DFT results

| compound | space group | theory | result |
|---|---|---|---|
| tetragonal Ga2InBN4 | P-4m2, tetragonal | PBEsol | cell volume V 85.42 Å³; number of formula units Z 1 |
| α-bismuth niobate | - | BLYP | unit cell volume 363.6 Å³; number of formula units Z 4 |
| tetragonal Al4PtSc2Ge2 | I4/mmm, tetragonal | SevenNet-0 (machine-learned potential) | volume of the conventional unit cell (18 atoms) 326.1 Å³; volume per atom 18.12 Å³ |
| Sn2GeSiO8 | Pm | SevenNet-l3i5 (machine-learned potential) | cell volume V 127.8 Å³; number of formula units Z 1; volume per atom 10.65 Å³ |
| Hg7Se6Te | R3m | MACE-MPA-0 (machine-learned potential) | volume of the conventional unit cell (hexagonal axes) 1342 Å³; number of atoms in the cell 42 |
| monoclinic Ni2GeSi | P2_1/m, monoclinic | PET-OMat-S (machine-learned potential) | unit cell volume (8 atoms) 103.2 Å³ |
| tetragonal GaMg2BaO4F | I4/mcm, tetragonal | SevenNet-l3i5+D3(BJ) (machine-learned potential) | unit-cell volume (Z = 4) 431.7 Å³; volume per atom 11.99 Å³ |
| monoclinic TiNbGe2 | P2/m, monoclinic | r2SCAN+SOC | cell volume (4 atoms) 65.63 Å³; volume per atom 16.41 Å³ |
| monoclinic Hg2Pb4S3Se3 | C2/m, monoclinic | MACE-MPA-0 (machine-learned potential) | cell volume V 640.7 Å³; number of formula units Z 2; volume per atom 26.70 Å³ |
| rhombohedral Ga3B2P3Sb2 | R3m, rhombohedral | PET-OMAD-S (machine-learned potential) | cell volume V (hexagonal axes, 30 atoms) 574.7 Å³ |
| tetragonal Zn2Hg2SeTe3 | P-4m2, tetragonal | LDA | volume of the conventional unit cell (8 atoms) 228.3 Å³ |
| tetragonal Mn8CrVTi6 | I4/mmm, tetragonal | PET-OMat-S (machine-learned potential) | conventional cell volume 410.2 Å³; number of formula units Z 2 |
| stannite SnCdAg2S4 | - | PET-OMat-S+D3(BJ) (machine-learned potential) | unit cell volume 386.3 Å³; number of formula units Z 2 |
| K2Ru4As3P | Amm2 | r2SCAN | unit cell volume 425.2 Å³; number of atoms in the cell 20; volume per atom 21.26 Å³ |
| monoclinic Ta3Ti2Si4 | P2_1/c, monoclinic | HSE06 | volume of the unit cell 278.8 Å³; number of atoms in the cell 18 |
| hexagonal Pd3Sc5 | P6_3/mcm, hexagonal | r2SCAN | cell volume 314.4 Å³; number of atoms in the cell 16 |
| monoclinic Au2RbSb2 | C2/m, monoclinic | r2SCAN+rVV10 | cell volume 265.5 Å³; number of formula units Z 2 |
| orthorhombic Al5MoTi2 | Pmm2, orthorhombic | MACE-MPA-0 (machine-learned potential) | cell volume V 125.1 Å³; number of formula units Z 1 |
| Ta3Ga2 | P4/mbm | PBEsol | volume of the conventional unit cell (10 atoms) 163.6 Å³ |
| tetragonal Cu9BaGe4 | I4/mcm, tetragonal | r2SCAN | unit-cell volume (Z = 4) 821.5 Å³ |
| orthorhombic Hg2AgBS4 | Pmn2_1, orthorhombic | r2SCAN | cell volume V 333.1 Å³; number of formula units Z 2 |
| cubic perovskite lanthanum indate | - | r2SCAN | unit cell volume (Z = 1) 70.95 Å³ |
| monoclinic In2STe2 | Cm, monoclinic | PBEsol | unit cell volume (Z = 2) 320.6 Å³ |
| tetragonal tungstic oxide | P4/nmm, tetragonal | r2SCAN | cell volume V (8 atoms) 111.5 Å³ |